First-principles data

tetragonal V₂In [I4/mmm, No. 139] by PBEsol+DMFT → Sommerfeld constant 6.882 mJ/(mol K²)
tetragonal HgBeS₂ [I-42d, No. 122] by r2SCAN, harmonic, at constant volume → r2SCAN harmonic phonon heat capacity at 298 K 84.4 J/(mol K)
tetragonal MgTi₂Sn [P4/mmm, No. 123] by PBEsol → lowest zone-center optical phonon frequency (negative if imaginary) 168.9 cm-1, directionally averaged linear coefficient of thermal expansion (CTE) at 300 K 11.48 ×10⁻⁶ K⁻¹, thermodynamic Grüneisen parameter γth at 300 K 1.552, heat capacity at constant pressure (300 K) 96.84 J/(mol K), S at 298.15 K 122.64 J/(mol K)
tetragonal V₄Mo₃Sn [P4/mmm, No. 123] by r²SCAN → energy above hull (E_hull) 61 meV/atom, cohesive energy (E_coh) 4.94 eV per atom, N(EF) 0.52 per eV per atom, unenhanced Sommerfeld coefficient γ 9.76 mJ/(mol K²), crystallographic density Dx 8.46 g/cc, energy of formation including the spin-orbit interaction -0.088 eV per atom
triclinic Ba₃Si₂B₆O₁₆ [P-1, No. 2] by r²SCAN → CV,m at 50 K 68 J/(mol K), CV,m at 100 K 154 J/(mol K), CV,m at 200 K 289 J/(mol K), CV,m at 298 K 392 J/(mol K), CV,m at 600 K 559 J/(mol K), CV,m at 1000 K 626 J/(mol K)
Ba4Cu6F19 [I23] by r²SCAN → energy above hull (E_hull) 21 meV/atom, cohesive energy (E_coh) 4.44 eV per atom, N(EF) 0.24 per eV per atom, unenhanced Sommerfeld coefficient γ 16.2 mJ/(mol K²), crystallographic density Dx 5.15 g/cc
tetragonal SrCaRu₂Ge₂ [P4mm, No. 99] by PBEsol+DMFT → Sommerfeld constant 4.206 mJ/(mol K²)
barringerite (Fe₂P) by r²SCAN → CV,m at 50 K 9.0 J/(mol K), CV,m at 100 K 31.5 J/(mol K), CV,m at 200 K 56.4 J/(mol K), CV,m at 298 K 65.4 J/(mol K), CV,m at 600 K 72.3 J/(mol K), CV,m at 1000 K 73.8 J/(mol K); vs measured: heat capacity = 74.99 J/(mol K) (298 K)
orthorhombic TaVSn [Cmcm, No. 63] by r²SCAN → energy above hull (E_hull) 79 meV/atom, cohesive energy (E_coh) 5.34 eV per atom, N(EF) 0.58 per eV per atom, unenhanced Sommerfeld coefficient γ 4.08 mJ/(mol K²), crystallographic density Dx 10.94 g/cc, energy of formation including the spin-orbit interaction -0.045 eV per atom
hexagonal W₅N₆ [P6₃/mcm, No. 193] by r²SCAN → CV,m at 50 K 21 J/(mol K), CV,m at 100 K 72 J/(mol K), CV,m at 200 K 145 J/(mol K), CV,m at 298 K 194 J/(mol K), CV,m at 600 K 249 J/(mol K), CV,m at 1000 K 264 J/(mol K)
tetragonal LaCoGa₂Bi [P4/mmm, No. 123] by PBEsol+DMFT → Sommerfeld constant 11.990 mJ/(mol K²)
orthorhombic Ba₂Ca [Pnma, No. 62] by r²SCAN → energy above hull (E_hull) 29 meV/atom, cohesive energy (E_coh) 2.02 eV per atom, N(EF) 0.98 per eV per atom, unenhanced Sommerfeld coefficient γ 6.93 mJ/(mol K²), crystallographic density Dx 3.04 g/cc
Mn₈N, (111) film, ≈8 Å thick, Mn → Ni substitution at the outermost Mn sites by PBEsol+DMFT → Sommerfeld constant 53.046 mJ/(mol K²)
ZrAuGa2 [P4/mmm] by PBEsol → lowest zone-center optical phonon frequency (negative if imaginary) 67.35 cm-1, directionally averaged linear coefficient of thermal expansion (CTE) at 300 K 13.21 ×10⁻⁶ K⁻¹, thermodynamic Grüneisen parameter γth at 300 K 2.178, heat capacity at constant pressure (300 K) 99.64 J/(mol K), S at 298.15 K 158.48 J/(mol K)
tetragonal ordered Hg₀.₂₅Cd₀.₇₅Te [P-4m2, No. 115] by r2SCAN+rVV10 → vibrational entropy S_vib at T = 50 K 24.0 J/(mol K), vibrational entropy S_vib at T = 100 K 48.4 J/(mol K), vibrational entropy S_vib at T = 200 K 79.4 J/(mol K), vibrational entropy S_vib at T = 298 K 98.6 J/(mol K), vibrational entropy S_vib at T = 600 K 133.2 J/(mol K), vibrational entropy S_vib at T = 1000 K 158.6 J/(mol K)
orthorhombic Cu₂At₃ [Imm2, No. 44] by r2SCAN+rVV10 → energy above hull (E_hull) 5 meV/atom, N(EF) 0.73 per eV per atom, unenhanced Sommerfeld coefficient γ 8.65 mJ/(mol K²), crystallographic density Dx 7.73 g/cc, energy of formation including the spin-orbit interaction 0.025 eV per atom